Calculated properties

orthorhombic Bi₂K₂LiLu in Ibam
functional: r2SCAN+rVV10
occupation n_3p per K atom: 6.0
band center ε_3p − E_VBM of occupied K states: -14.75 eV
occupation n_5d per Lu atom: 1.9
occupation n_4f per Lu atom: 14
band center ε_4f − E_VBM of occupied Lu states: -5.10 eV
occupation n_6s per Bi atom: 1.7

monoclinic Ir₂La₃Si₄ in C2/m
functional: r²SCAN
occupation n_5d per La atom: 2.1
centroid of the occupied La 5d PDOS (EF = 0): -2.52 eV
occupation n_4f per La atom: 0.2
centroid of the occupied La 4f PDOS (EF = 0): -1.81 eV
occupation n_5d per Ir atom: 8.1
centroid of the occupied Ir 5d PDOS (EF = 0): -2.84 eV

rhombohedral O₄UY in R3̄m
functional: r2SCAN+U
occupation n_4d per Y atom: 1.1
band center ε_4d − E_VBM of occupied Y states: -4.18 eV
occupation n_6d per U atom: 1.5
band center ε_6d − E_VBM of occupied U states: -4.91 eV
occupation n_5f per U atom: 2.5
band center ε_5f − E_VBM of occupied U states: -2.19 eV

hexagonal CoGaZr in P6̄2m
functional: r²SCAN
occupation n_4p per Ga atom: 2.4
centroid of the occupied Ga 4p PDOS (EF = 0): -2.80 eV

monoclinic Ba₄EuO₁₂Pd₃ in C2/m
functional: r²SCAN
occupation n_4d per Pd atom: 7.8
centroid of the occupied Pd 4d PDOS (EF = 0): -3.95 eV
occupation n_2p per O atom: 5.0
centroid of the occupied O 2p PDOS (EF = 0): -2.41 eV

Tl2SeCl2F4 in I4/mmm
functional: r²SCAN
occupation n_3p per Cl atom: 5.3
band center ε_3p − E_VBM of occupied Cl states: -1.89 eV
occupation n_2p per F atom: 5.5
band center ε_2p − E_VBM of occupied F states: -3.65 eV

rhombohedral Mo₂O₁₁Sb₂ in R3̄m
functional: r2SCAN+rVV10
occupation n_2p per O atom: 4.9
band center ε_2p − E_VBM of occupied O states: -2.50 eV

TaNbVMo in Imm2
functional: r²SCAN
occupation n_5d per Ta atom: 3.9
centroid of the occupied Ta 5d PDOS (EF = 0): -2.03 eV
occupation n_4d per Nb atom: 4.3
centroid of the occupied Nb 4d PDOS (EF = 0): -1.93 eV
occupation n_3d per V atom: 3.8
centroid of the occupied V 3d PDOS (EF = 0): -1.34 eV

triclinic LiMn₂O₁₀P₂ in P1
functional: r2SCAN+U
occupation n_3d per Mn atom: 4.7
band center ε_3d − E_VBM of occupied Mn states: -4.19 eV
occupation n_3p per P atom: 1.0
band center ε_3p − E_VBM of occupied P states: -5.42 eV
occupation n_2p per O atom: 4.9
band center ε_2p − E_VBM of occupied O states: -3.06 eV

tetragonal pentaerythritol (C₅H₁₂O₄)
functional: r2SCAN+rVV10
occupation n_2p per C atom: 2.8
band center ε_2p − E_VBM of occupied C states: -4.62 eV
occupation n_1s per H atom: 0.7
band center ε_1s − E_VBM of occupied H states: -5.39 eV
occupation n_2p per O atom: 4.8
band center ε_2p − E_VBM of occupied O states: -3.40 eV

orthorhombic Ga₄IrRu₃ in Pmmm
functional: r²SCAN
occupation n_4p per Ga atom: 2.0
centroid of the occupied Ga 4p PDOS (EF = 0): -4.24 eV

perovskite lanthanum titanium oxynitride in Imma
functional: r²SCAN
occupation n_5d per La atom: 1.2
band center ε_5d − E_VBM of occupied La states: -3.30 eV
occupation n_4f per La atom: 0.2
band center ε_4f − E_VBM of occupied La states: -2.12 eV
occupation n_3d per Ti atom: 2.0
band center ε_3d − E_VBM of occupied Ti states: -3.77 eV

orthorhombic AgCeRaSe₃ in Cmcm
functional: r2SCAN+rVV10
occupation n_4d per Ag atom: 9.8
band center ε_4d − E_VBM of occupied Ag states: -4.72 eV
occupation n_5d per Ce atom: 1.8
occupation n_4f per Ce atom: 1.3
band center ε_4f − E_VBM of occupied Ce states: -0.22 eV
occupation n_4p per Se atom: 4.9

cubic NiPSb in P2₁3
functional: r²SCAN
occupation n_3p per P atom: 3.7
centroid of the occupied P 3p PDOS (EF = 0): -3.59 eV

PtP2S6 in R3
functional: r2SCAN+rVV10
occupation n_5d per Pt atom: 8.3
band center ε_5d − E_VBM of occupied Pt states: -3.84 eV
occupation n_3p per P atom: 2.9
occupation n_3p per S atom: 4.4
band center ε_3p − E_VBM of occupied S states: -2.76 eV

Cs2SiSeS2 in C2/m
functional: r2SCAN+rVV10
occupation n_5p per Cs atom: 6.0
band center ε_5p − E_VBM of occupied Cs states: -7.73 eV
occupation n_3p per Si atom: 2.2
occupation n_4p per Se atom: 4.9
band center ε_4p − E_VBM of occupied Se states: -1.09 eV
occupation n_3p per S atom: 4.9

ZnGe12Si16P3 in P1
functional: r²SCAN
occupation n_3d per Zn atom: 9.9
centroid of the occupied Zn 3d PDOS (EF = 0): -7.83 eV
occupation n_4s per Ge atom: 1.3
centroid of the occupied Ge 4s PDOS (EF = 0): -10.03 eV
occupation n_4p per Ge atom: 2.7
centroid of the occupied Ge 4p PDOS (EF = 0): -4.50 eV

orthorhombic Au₃LaSr₂ in Cmmm
functional: r²SCAN
occupation n_5d per La atom: 2.5
centroid of the occupied La 5d PDOS (EF = 0): -2.44 eV
occupation n_4f per La atom: 0.2
centroid of the occupied La 4f PDOS (EF = 0): -2.47 eV
occupation n_5d per Au atom: 9.7
centroid of the occupied Au 5d PDOS (EF = 0): -4.72 eV

trigonal F₆MgPbZn in P3̄1c
functional: r²SCAN
occupation n_6s per Pb atom: 1.9
band center ε_6s − E_VBM of occupied Pb states: -4.40 eV
occupation n_6p per Pb atom: 0.6
band center ε_6p − E_VBM of occupied Pb states: -3.59 eV
occupation n_3d per Zn atom: 10
band center ε_3d − E_VBM of occupied Zn states: -3.34 eV

6H-perovskite Ba₃MgO₉Ru₂
functional: r²SCAN
occupation n_5p per Ba atom: 5.9
band center ε_5p − E_VBM of occupied Ba states: -11.16 eV
occupation n_4d per Ru atom: 5.6
band center ε_4d − E_VBM of occupied Ru states: -4.15 eV
occupation n_2p per O atom: 5.1
band center ε_2p − E_VBM of occupied O states: -2.81 eV

orthorhombic KPtRbSe₂ in Imm2
functional: r2SCAN+rVV10
occupation n_4p per Rb atom: 6.0
band center ε_4p − E_VBM of occupied Rb states: -11.25 eV
occupation n_3p per K atom: 6.0
band center ε_3p − E_VBM of occupied K states: -14.31 eV
occupation n_5d per Pt atom: 8.8
band center ε_5d − E_VBM of occupied Pt states: -2.52 eV

triclinic Br₈Sn₂TlV in P1̄
functional: r2SCAN+U+rVV10
occupation n_3d per V atom: 3.5
band center ε_3d − E_VBM of occupied V states: -1.88 eV
occupation n_4p per Br atom: 5.4
band center ε_4p − E_VBM of occupied Br states: -2.18 eV

rhombohedral Cl₉Cs₃MgMn₂ in R3m
functional: r2SCAN+U+rVV10
occupation n_5p per Cs atom: 6.0
band center ε_5p − E_VBM of occupied Cs states: -6.66 eV
occupation n_3d per Mn atom: 5.2
band center ε_3d − E_VBM of occupied Mn states: -2.77 eV
occupation n_3p per Cl atom: 5.7
band center ε_3p − E_VBM of occupied Cl states: -2.16 eV

orthorhombic Cs₂Se₃Ti in Cmcm
functional: r2SCAN+rVV10
occupation n_5p per Cs atom: 6.0
band center ε_5p − E_VBM of occupied Cs states: -8.40 eV
occupation n_3d per Ti atom: 2.7
band center ε_3d − E_VBM of occupied Ti states: -2.10 eV
occupation n_4p per Se atom: 4.9
band center ε_4p − E_VBM of occupied Se states: -1.85 eV

tetragonal CoRhSi₂Y in I4̄m2
functional: r²SCAN
occupation n_4d per Y atom: 2.2
centroid of the occupied Y 4d PDOS (EF = 0): -2.99 eV
occupation n_3d per Co atom: 8.0
centroid of the occupied Co 3d PDOS (EF = 0): -1.95 eV
occupation n_4d per Rh atom: 8.4
centroid of the occupied Rh 4d PDOS (EF = 0): -3.71 eV

rhombohedral MgMn₄S₈ in R3̄m
functional: r²SCAN
occupation n_3d per Mn atom: 5.2
centroid of the occupied Mn 3d PDOS (EF = 0): -3.83 eV
occupation n_3p per S atom: 4.8
centroid of the occupied S 3p PDOS (EF = 0): -3.63 eV

rhombohedral I₆K₂MnSn in R3̄
functional: r2SCAN+U+rVV10
occupation n_5p per Sn atom: 1.7
occupation n_5p per I atom: 5.5
band center ε_5p − E_VBM of occupied I states: -1.80 eV

rhabdophane-type cerium(III) phosphate
functional: r2SCAN+U
occupation n_2p per O atom: 4.9
band center ε_2p − E_VBM of occupied O states: -4.91 eV

triclinic C₂₀H₁₄N₄O₄ in P1̄
functional: r2SCAN+rVV10
occupation n_2p per C atom: 2.8
band center ε_2p − E_VBM of occupied C states: -5.13 eV
occupation n_1s per H atom: 0.7
band center ε_1s − E_VBM of occupied H states: -6.15 eV
occupation n_2p per O atom: 4.4
band center ε_2p − E_VBM of occupied O states: -3.95 eV

UOs2 in Fd-3m
functional: r²SCAN
occupation n_6d per U atom: 2.9
centroid of the occupied U 6d PDOS (EF = 0): -3.24 eV
occupation n_5f per U atom: 2.9
centroid of the occupied U 5f PDOS (EF = 0): -0.93 eV
occupation n_5d per Os atom: 6.8
centroid of the occupied Os 5d PDOS (EF = 0): -3.15 eV

hexagonal Ba₃Fe₂O₉Ti in P6₃mc
functional: r2SCAN+U
occupation n_2p per O atom: 5.1
band center ε_2p − E_VBM of occupied O states: -2.09 eV

monoclinic CuGa₃Yb in C2/m
functional: r²SCAN
occupation n_5d per Yb atom: 1.9
centroid of the occupied Yb 5d PDOS (EF = 0): -3.50 eV
occupation n_4f per Yb atom: 13.7
centroid of the occupied Yb 4f PDOS (EF = 0): -0.34 eV
occupation n_3d per Cu atom: 9.7
centroid of the occupied Cu 3d PDOS (EF = 0): -3.59 eV